Within HSEsol+SOC, CdHg3O4 (Pm) ((010) biaxial strain, ε = -2%) is found to have a calculated band gap of 1.45 eV. AmO8Sr6 (Fm-3m) was studied in HSE06, where its calculated band gap equals 2.54 eV. Within HSE06, Y2AtCl2 (C2/m) is found to have a calculated band gap of 1.12 eV. Pb2SnO4 (I4/mmm) was studied in HSE06, where its calculated band gap equals 3.10 eV. Within HSE06, BiLiO2 (Iba2) is found to have a calculated band gap of 3.49 eV. Within HSE06, AsGa2InP2 (I-4m2) (pressure: 3 GPa) is found to have a calculated band gap of 1.85 eV. Al3F18GdLa2 (Immm) was studied in HISS, where its calculated band gap equals 10.40 eV. Within HSE06, La2MgMnO6 (C2/m) is found to have a calculated band gap of 4.08 eV. Within SOGGA, Cu2MoNi (P4/mmm) (lattice parameters set to MoRu2Ni values) is found to have a calculated band gap of 0.00 eV. Sc6TaZr (Pmm2) was studied in HSE06, where its calculated band gap equals 0.00 eV. Within HSE12s, CdTl4Sb4S (R3m) is found to have a calculated band gap of 0.00 eV. GeO12Pb2Se4 (P21/c) was studied in HSE06, where its calculated band gap equals 4.69 eV. Experimentally, GeO12Pb2Se4 (monoclinic) has a band gap of 4.1 eV. AsBr4Ca8P3 (R-3m) was studied in r2SCAN+rVV10, where its calculated band gap equals 1.76 eV. Within HSE06, Cl2H2HgS (Cmc21) is found to have a calculated band gap of 3.58 eV. Fe3Mn9Y (C2/m) was studied in r2SCAN, where its calculated band gap equals 0.00 eV. Within r2SCAN, Al5AsP2Sb2 (R3m) ((0001) biaxial strain, ε = -3%) is found to have a calculated band gap of 0.22 eV. AlMgO4Sc (P21/m) was studied in HSE06, where its calculated band gap equals 6.14 eV. Within HSE06, LaMg2Zn2 (I4/mmm) (-3% biaxial (110) strain at constant perpendicular cell length) is found to have a calculated band gap of 0.00 eV. Within HSE06, F8O5Y6 (P1) is found to have a calculated band gap of 6.56 eV. Within HSE06, AlSb (F-43m) is found to have a calculated band gap of 1.77 eV. Experiment gives it a band gap of 1.62 eV (zincblende). Within WC, t-HfO2 ((001) biaxial strain, ε = -2.4%) is found to have a calculated band gap of 4.74 eV. Experimentally, unstrained HfO2 (amorphous) has a band gap of 5.7 eV (electron energy loss spectroscopy). KGaSe3 (P1) was studied in HSE06, where its calculated band gap equals 2.72 eV. Within HSEsol, Ga16PdSe16Sr7Te16 (P2) is found to have a calculated band gap of 1.46 eV. Br4Cs2S2U (C2/m) was studied in r2SCAN+rVV10, where its calculated band gap equals 1.37 eV. Br3CaNa (R-3) was studied in HSE06, where its calculated band gap equals 5.86 eV. ClHgInSe (P3m1) was studied in HSE06, where its calculated band gap equals 1.34 eV. Within HSE06, C10H7ClN4O7 (P-1) is found to have a calculated band gap of 3.72 eV. PdRhSn4 (P4/mmm) was studied in r2SCAN, where its calculated band gap equals 0.00 eV. Within HSE06, Cu4Ti11S24 (R-3) is found to have a calculated band gap of 0.57 eV. C2CaN2Se2 (C2/c) (uniaxially strained by +2.4% along [010]) was studied in optPBE-vdW, where its calculated band gap equals 2.92 eV. TlYZnSe3 (Cmcm) was studied in r2SCAN+rVV10, where its calculated band gap equals 2.34 eV. Within r2SCAN, Ag3Ga2Te6Tl (I-4) is found to have a calculated band gap of 0.32 eV.